DFT (PBEsol) run on Hg₄S₃Te in P3m1 finished: minimum optical phonon frequency ω_min at the Γ point (imaginary modes negative) = 14.75 cm^-1
DFT (r2SCAN) run on CaRh3Ge2 in P6/mmm finished: ε1 at 633 nm = -6.0, imaginary part of the dielectric constant at a wavelength of 633 nm = 20